Computed values

Compound	Space group	Functional	Result
TiNb3Fe8	R3m	DFT-r2SCAN	first-neighbor distance r(Fe–Fe) 2.42 angstrom; Nb–Fe nearest-neighbor distance 2.84 angstrom; Ti–Fe nearest-neighbor distance 2.84 angstrom
LaYTeSe	R3m	r²SCAN+rVV10	Y–Se nearest-neighbor distance 2.88 angstrom; La–Se nearest-neighbor distance 2.97 angstrom; Y–Te nearest-neighbor distance 3.15 angstrom
C13H12F3NO2	P2_1	r²SCAN+rVV10	C–H nearest-neighbor distance 1.08 angstrom; C–O nearest-neighbor distance 1.21 angstrom; C–N nearest-neighbor distance 1.28 angstrom; C–F nearest-neighbor distance 1.35 angstrom; first-neighbor distance r(C–C) 1.39 angstrom
Hf6PtBi2	P-62m	DFT-r2SCAN	Hf–Pt nearest-neighbor distance 2.68 angstrom; Hf–Bi nearest-neighbor distance 3.02 angstrom
MoRh2B4	Immm	DFT-r2SCAN	first-neighbor distance r(B–B) 1.80 angstrom; Rh–B nearest-neighbor distance 2.17 angstrom; Mo–B nearest-neighbor distance 2.42 angstrom
HgPuH2Cl8	P-1	r²SCAN+rVV10	H–Cl nearest-neighbor distance 1.32 angstrom; Pu–Cl nearest-neighbor distance 2.56 angstrom; Hg–Cl nearest-neighbor distance 2.61 angstrom
BaPdAgSb2	P4/nmm	r²SCAN+rVV10	Pd–Sb nearest-neighbor distance 2.68 angstrom; Ag–Sb nearest-neighbor distance 2.86 angstrom; Ba–Sb nearest-neighbor distance 3.60 angstrom
CsNa2MoF6	P21/c	r²SCAN+U	Mo–F nearest-neighbor distance 2.05 angstrom; Na–F nearest-neighbor distance 2.21 angstrom; Cs–F nearest-neighbor distance 2.80 angstrom
Na2CuMnF8	C2/m	r²SCAN+U	Mn–F nearest-neighbor distance 1.80 angstrom; Cu–F nearest-neighbor distance 1.81 angstrom; Na–F nearest-neighbor distance 2.21 angstrom
Sc12HfIn3	P4/mmm	DFT-r2SCAN	first-neighbor distance r(Sc–Sc) 3.17 angstrom; Sc–In nearest-neighbor distance 3.20 angstrom; Sc–Hf nearest-neighbor distance 3.21 angstrom
MgRhZn	Amm2	DFT-r2SCAN	Mg–Rh nearest-neighbor distance 2.60 angstrom; Mg–Zn nearest-neighbor distance 2.65 angstrom; Rh–Zn nearest-neighbor distance 2.67 angstrom
UZr2F12	C2/m	r²SCAN+U	Zr–F nearest-neighbor distance 2.01 angstrom; U–F nearest-neighbor distance 2.29 angstrom
Tl2Cr2TeSe6	C2/m	r²SCAN+rVV10	Cr–Se nearest-neighbor distance 2.56 angstrom; Te–Se nearest-neighbor distance 2.76 angstrom; Tl–Se nearest-neighbor distance 3.21 angstrom
LaPt3Al6	P2_1/m	DFT-r2SCAN	Pt–Al nearest-neighbor distance 2.46 angstrom; La–Al nearest-neighbor distance 3.14 angstrom
TiRhZn4	F-43m	DFT-r2SCAN	first-neighbor distance r(Zn–Zn) 2.44 angstrom; Rh–Zn nearest-neighbor distance 2.87 angstrom; Ti–Zn nearest-neighbor distance 2.87 angstrom
C18H15NO3	P-1	r²SCAN+rVV10	H–N nearest-neighbor distance 1.04 angstrom; C–H nearest-neighbor distance 1.08 angstrom; C–O nearest-neighbor distance 1.22 angstrom; C–N nearest-neighbor distance 1.32 angstrom; first-neighbor distance r(C–C) 1.38 angstrom